Q: What does r²SCAN + spin-orbit coupling give for free holes in Ba3 O1 Si1 in Imma (remark: The undoped crystal's own electrons and holes change the coefficient by 10 μV/K or more up to 10¹⁸ per cm³ at 300 K, up to 10¹⁹ at 600 K and up to 10²⁰ at 900 K, and the second set's often at heavier doping and lower temperature too. Those values hang on the gap, and on giving electrons and holes the same relaxation time. r2SCAN usually makes a gap too narrow. HSE06 gives these bands a gap of 0.34 eV)?
A: The largest ratio of power factor to scattering time at room temperature is 8.9 ×10¹⁰ W/(m K² s), the largest ratio of power factor to scattering time at 600 K is 31 ×10¹⁰ W/(m K² s) and the largest ratio of power factor to scattering time at 900 K is 56 ×10¹⁰ W/(m K² s).

Task: estimate the r²SCAN + spin-orbit coupling result for free holes in delafossite PrCuO2.
Answer: largest ratio of power factor to scattering time at room temperature 32 ×10¹⁰ W/(m K² s), largest ratio of power factor to scattering time at 600 K 56 ×10¹⁰ W/(m K² s) and largest ratio of power factor to scattering time at 900 K 62 ×10¹⁰ W/(m K² s)

Task: estimate the HSE06 + spin-orbit coupling result for free holes in calcium magnesium nitride in P-3m1.
Answer: maximum S²σ/τ at room temperature for abs(S) ≥ 100 μV/K 19 ×10¹⁰ W/(m K² s)

Task: estimate the HSE06 + spin-orbit coupling result for conduction electrons in Cd2 Se3 Zn1 in Imm2.
Answer: largest ratio of power factor to scattering time at room temperature 1.4 ×10¹⁰ W/(m K² s), largest ratio of power factor to scattering time at 600 K 3.7 ×10¹⁰ W/(m K² s) and largest ratio of power factor to scattering time at 900 K 6.8 ×10¹⁰ W/(m K² s)

Task: estimate the r²SCAN + spin-orbit coupling result for free holes in Hg1 Mg1 O2 in R-3m.
Answer: largest ratio of power factor to scattering time at room temperature 16 ×10¹⁰ W/(m K² s), largest ratio of power factor to scattering time at 600 K 46 ×10¹⁰ W/(m K² s) and largest ratio of power factor to scattering time at 900 K 73 ×10¹⁰ W/(m K² s)

Q: What does r²SCAN + spin-orbit coupling give for free holes in Al1 Ba1 O5 Ta1 in C2/c?
A: The largest ratio of power factor to scattering time at room temperature is 22 ×10¹⁰ W/(m K² s), the largest ratio of power factor to scattering time at 600 K is 32 ×10¹⁰ W/(m K² s) and the largest ratio of power factor to scattering time at 900 K is 35 ×10¹⁰ W/(m K² s).

Task: estimate the HSE06 + spin-orbit coupling result for free holes in N3 Sr2 Ta1 in Cmc2_1.
Answer: largest ratio of power factor to scattering time at room temperature 12 ×10¹⁰ W/(m K² s), largest ratio of power factor to scattering time at 600 K 19 ×10¹⁰ W/(m K² s) and largest ratio of power factor to scattering time at 900 K 21 ×10¹⁰ W/(m K² s)

Task: estimate the HSE06 + spin-orbit coupling result for conduction electrons in H5 Rb3 Zn1 in I4/mcm.
Answer: maximum S²σ/τ at room temperature for abs(S) ≥ 100 μV/K 11 ×10¹⁰ W/(m K² s)

Q: What does r²SCAN + spin-orbit coupling give for free holes in As1 In3 Te3 in Cm (remark: The undoped crystal's own electrons and holes change the coefficient by 10 μV/K or more up to 10¹⁸ per cm³ at 300 K, up to 10¹⁹ at 600 K and up to 10²⁰ at 900 K, and the second set's often at heavier doping and lower temperature too. Those values, of which some even have their sign reversed, hang on the gap, and on giving electrons and holes the same relaxation time. r2SCAN usually makes a gap too narrow. HSE06 gives these bands a gap of 0.37 eV)?
A: The largest ratio of power factor to scattering time at room temperature is 7.7 ×10¹⁰ W/(m K² s), the largest ratio of power factor to scattering time at 600 K is 17 ×10¹⁰ W/(m K² s) and the largest ratio of power factor to scattering time at 900 K is 22 ×10¹⁰ W/(m K² s).

Task: estimate the HSE06 + spin-orbit coupling result for free holes in Ge1 N4 Sn1 Zn2 in Pmn2_1.
Answer: maximum S²σ/τ at room temperature for abs(S) ≥ 100 μV/K 5.7 ×10¹⁰ W/(m K² s)

Task: estimate the HSE06 + spin-orbit coupling result for free holes in Bi1 F6 In1 in R-3.
Answer: largest ratio of power factor to scattering time at room temperature 23 ×10¹⁰ W/(m K² s), largest ratio of power factor to scattering time at 600 K 39 ×10¹⁰ W/(m K² s) and largest ratio of power factor to scattering time at 900 K 47 ×10¹⁰ W/(m K² s)

Q: What does r²SCAN + spin-orbit coupling give for conduction electrons in Se1 Te1 Zn2 in R3m?
A: The largest ratio of power factor to scattering time at room temperature is 1.4 ×10¹⁰ W/(m K² s), the largest ratio of power factor to scattering time at 600 K is 3.9 ×10¹⁰ W/(m K² s) and the largest ratio of power factor to scattering time at 900 K is 7.1 ×10¹⁰ W/(m K² s).

Q: What does r²SCAN + spin-orbit coupling give for conduction electrons in As2 La1 P3 in P2_1/m (remark: The undoped crystal's own electrons and holes change the coefficient by 10 μV/K or more up to 10²⁰ per cm³ at 300 K, up to 10²⁰ at 600 K and up to 10²⁰ at 900 K, and the second set's often at heavier doping and lower temperature too. Those values, of which some even have their sign reversed, hang on the overlap, and on giving electrons and holes the same relaxation time. r2SCAN can close a real gap. HSE06 gives these bands a gap of 0.09 eV)?
A: The largest ratio of power factor to scattering time at room temperature is 5.8 ×10¹⁰ W/(m K² s), the largest ratio of power factor to scattering time at 600 K is 16 ×10¹⁰ W/(m K² s) and the largest ratio of power factor to scattering time at 900 K is 27 ×10¹⁰ W/(m K² s).

Q: What does r²SCAN + spin-orbit coupling give for free holes in lanthanum gallium oxide in I4/mcm?
A: The largest ratio of power factor to scattering time at room temperature is 44 ×10¹⁰ W/(m K² s), the largest ratio of power factor to scattering time at 600 K is 72 ×10¹⁰ W/(m K² s) and the largest ratio of power factor to scattering time at 900 K is 86 ×10¹⁰ W/(m K² s).

Task: estimate the r²SCAN + spin-orbit coupling result for conduction electrons in As2 S1 Se2 in R3m (remark: The undoped crystal's own electrons and holes change the coefficient by 10 μV/K or more up to 10¹⁹ per cm³ at 900 K, and the second set's often at heavier doping and lower temperature too. Those values hang on the gap, and on giving electrons and holes the same relaxation time. r2SCAN usually makes a gap too narrow. HSE06 gives these bands a gap of 0.97 eV).
Answer: largest ratio of power factor to scattering time at room temperature 20 ×10¹⁰ W/(m K² s), largest ratio of power factor to scattering time at 600 K 60 ×10¹⁰ W/(m K² s) and largest ratio of power factor to scattering time at 900 K 100 ×10¹⁰ W/(m K² s)

Q: What does HSE06 + spin-orbit coupling give for free holes in huntite-type YSc3(BO3)4?
A: The largest ratio of power factor to scattering time at room temperature is 8.9 ×10¹⁰ W/(m K² s), the largest ratio of power factor to scattering time at 600 K is 17 ×10¹⁰ W/(m K² s) and the largest ratio of power factor to scattering time at 900 K is 21 ×10¹⁰ W/(m K² s).

Task: estimate the HSE06 + spin-orbit coupling result for conduction electrons in Cu2 O2 Sc1 Se2 Y1 in P4mm.
Answer: largest ratio of power factor to scattering time at room temperature 6.9 ×10¹⁰ W/(m K² s), largest ratio of power factor to scattering time at 600 K 19 ×10¹⁰ W/(m K² s) and largest ratio of power factor to scattering time at 900 K 32 ×10¹⁰ W/(m K² s)

Q: What does r²SCAN + spin-orbit coupling give for conduction electrons in La1 N4 Sr2 Ta1 in Pmn2_1?
A: The largest ratio of power factor to scattering time at room temperature is 7.0 ×10¹⁰ W/(m K² s), the largest ratio of power factor to scattering time at 600 K is 18 ×10¹⁰ W/(m K² s) and the largest ratio of power factor to scattering time at 900 K is 29 ×10¹⁰ W/(m K² s).

Q: What does r²SCAN + spin-orbit coupling give for conduction electrons in Fe1 Nb2 Pd1 Sn2 in I-42d (remark: The undoped crystal's own electrons and holes change the coefficient by 10 μV/K or more up to 10¹⁸ per cm³ at 600 K and up to 10¹⁹ at 900 K, and the second set's often at heavier doping and lower temperature too. Those values hang on the gap, and on giving electrons and holes the same relaxation time. HSE06 gives these bands a gap of 0.81 eV)?
A: The largest ratio of power factor to scattering time at room temperature is 13 ×10¹⁰ W/(m K² s), the largest ratio of power factor to scattering time at 600 K is 35 ×10¹⁰ W/(m K² s) and the largest ratio of power factor to scattering time at 900 K is 52 ×10¹⁰ W/(m K² s).

Task: estimate the r²SCAN + spin-orbit coupling result for electrons in KCuHfS3 in Cmcm (remark: The undoped crystal's own electrons and holes change the coefficient by 10 μV/K or more up to 10¹⁸ per cm³ at 900 K, and the second set's often at heavier doping and lower temperature too. Those values hang on the gap, and on giving electrons and holes the same relaxation time. r2SCAN usually makes a gap too narrow. HSE06 gives these bands a gap of 1.64 eV).
Answer: largest ratio of power factor to scattering time at room temperature 20 ×10¹⁰ W/(m K² s), largest ratio of power factor to scattering time at 600 K 42 ×10¹⁰ W/(m K² s) and largest ratio of power factor to scattering time at 900 K 55 ×10¹⁰ W/(m K² s)

Task: estimate the r²SCAN + spin-orbit coupling result for electrons in TbP in Fm-3m (remark: The undoped crystal's own electrons and holes change the coefficient by 10 μV/K or more up to 10²⁰ per cm³ at 300 K, up to 10²⁰ at 600 K and up to 10²¹ at 900 K, and the second set's often at heavier doping and lower temperature too. Those values hang on the overlap, and on giving electrons and holes the same relaxation time. r2SCAN can close a real gap. In the DFT code and without spin-orbit coupling, HSE06 gives these bands no gap).
Answer: largest ratio of power factor to scattering time at room temperature 2.2 ×10¹⁰ W/(m K² s), largest ratio of power factor to scattering time at 600 K 8.4 ×10¹⁰ W/(m K² s) and largest ratio of power factor to scattering time at 900 K 17 ×10¹⁰ W/(m K² s)

Q: What does HSE06 + spin-orbit coupling give for free holes in Cu1 In1 S5 Zn3 in P1?
A: The largest ratio of power factor to scattering time at room temperature is 7.9 ×10¹⁰ W/(m K² s), the largest ratio of power factor to scattering time at 600 K is 20 ×10¹⁰ W/(m K² s) and the largest ratio of power factor to scattering time at 900 K is 28 ×10¹⁰ W/(m K² s).

Q: What does HSE06 + spin-orbit coupling give for holes in RbTl(SO4)2 in R32?
A: The largest ratio of power factor to scattering time at room temperature is 9.6 ×10¹⁰ W/(m K² s), the largest ratio of power factor to scattering time at 600 K is 15 ×10¹⁰ W/(m K² s) and the largest ratio of power factor to scattering time at 900 K is 17 ×10¹⁰ W/(m K² s).

Q: What does r²SCAN + spin-orbit coupling give for conduction electrons in orthorhombic lithium gallium disulfide?
A: The largest ratio of power factor to scattering time at room temperature is 21 ×10¹⁰ W/(m K² s), the largest ratio of power factor to scattering time at 600 K is 39 ×10¹⁰ W/(m K² s) and the largest ratio of power factor to scattering time at 900 K is 54 ×10¹⁰ W/(m K² s).

Q: What does r²SCAN + spin-orbit coupling give for conduction electrons in Al4 Ba1 Ca1 O8 in P-31m?
A: The largest ratio of power factor to scattering time at room temperature is 2.7 ×10¹⁰ W/(m K² s), the largest ratio of power factor to scattering time at 600 K is 7.2 ×10¹⁰ W/(m K² s) and the largest ratio of power factor to scattering time at 900 K is 13 ×10¹⁰ W/(m K² s).

Task: estimate the r²SCAN + spin-orbit coupling result for conduction electrons in Hg1 Te2 Zn1 in Pmn2_1 (remark: The undoped crystal's own electrons and holes change the coefficient by 10 μV/K or more up to 10¹⁸ per cm³ at 900 K, and the second set's often at heavier doping and lower temperature too. Those values hang on the gap, and on giving electrons and holes the same relaxation time. r2SCAN usually makes a gap too narrow. HSE06 gives these bands a gap of 0.69 eV).
Answer: largest ratio of power factor to scattering time at 600 K 2.1 ×10¹⁰ W/(m K² s) and largest ratio of power factor to scattering time at 900 K 4.9 ×10¹⁰ W/(m K² s)

Task: estimate the r²SCAN + spin-orbit coupling result for electrons in Ag3InAl2Se6 in I-4.
Answer: largest ratio of power factor to scattering time at room temperature 1.5 ×10¹⁰ W/(m K² s), largest ratio of power factor to scattering time at 600 K 4.1 ×10¹⁰ W/(m K² s) and largest ratio of power factor to scattering time at 900 K 6.9 ×10¹⁰ W/(m K² s)

Task: estimate the HSE06 + spin-orbit coupling result for holes in Sr2CaMgSe4 in P2/m.
Answer: largest ratio of power factor to scattering time at room temperature 5.3 ×10¹⁰ W/(m K² s), largest ratio of power factor to scattering time at 600 K 15 ×10¹⁰ W/(m K² s) and largest ratio of power factor to scattering time at 900 K 26 ×10¹⁰ W/(m K² s)

Task: estimate the r²SCAN + spin-orbit coupling result for conduction electrons in Ca1 Ge3 S4 in Cmcm (remark: The undoped crystal's own electrons and holes change the coefficient by 10 μV/K or more up to 10¹⁸ per cm³ at 900 K, and the second set's often at heavier doping and lower temperature too. Those values hang on the gap, and on giving electrons and holes the same relaxation time. r2SCAN usually makes a gap too narrow. HSE06 gives these bands a gap of 1.10 eV).
Answer: maximum S²σ/τ at room temperature for abs(S) ≥ 100 μV/K 6.5 ×10¹⁰ W/(m K² s)

Q: What does r²SCAN + spin-orbit coupling give for free holes in Al3 O7 P1 in R3m?
A: The largest ratio of power factor to scattering time at room temperature is 21 ×10¹⁰ W/(m K² s), the largest ratio of power factor to scattering time at 600 K is 37 ×10¹⁰ W/(m K² s) and the largest ratio of power factor to scattering time at 900 K is 41 ×10¹⁰ W/(m K² s).

Q: What does HSE06 + spin-orbit coupling give for conduction electrons in Ge1 S3 Si1 in P2_1/c?
A: The largest ratio of power factor to scattering time at room temperature is 3.1 ×10¹⁰ W/(m K² s), the largest ratio of power factor to scattering time at 600 K is 8.7 ×10¹⁰ W/(m K² s) and the largest ratio of power factor to scattering time at 900 K is 14 ×10¹⁰ W/(m K² s).

Task: estimate the HSE06 + spin-orbit coupling result for free holes in Hg2 Mg1 S1 Se2 in Cmc2_1.
Answer: largest ratio of power factor to scattering time at room temperature 5.8 ×10¹⁰ W/(m K² s), largest ratio of power factor to scattering time at 600 K 18 ×10¹⁰ W/(m K² s) and largest ratio of power factor to scattering time at 900 K 33 ×10¹⁰ W/(m K² s)